First-principles data

Within r2SCAN meta-GGA, In1 N1 Zr3 (space group #127) is found to have a number of 4d electrons per zirconium atom in filled states of 2.9, an EF-referenced center of mass of the occupied Zr 4d partial DOS of -2.20 eV, a number of 5s electrons per indium atom in filled states of 1.1, an EF-referenced center of mass of the occupied In 5s partial DOS of -6.51 eV, a number of 5p electrons per indium atom in filled states of 2.5 and an EF-referenced center of mass of the occupied In 5p partial DOS of -2.47 eV.
Au1 Ta1 Ti1 (space group #129) was studied in r2SCAN meta-GGA, where its electric field gradient (EFG) Vzz at titanium nuclei equals 0.03 ×10²¹ V/m², its electric field gradient (EFG) Vzz at tantalum nuclei equals 15.2 ×10²¹ V/m², its asymmetry parameter of the electric field gradient at Ta equals 0.00, its magnitude of the Ta quadrupole coupling constant equals 1169 MHz and its frequency of the uppermost Ta NQR line equals 250 MHz.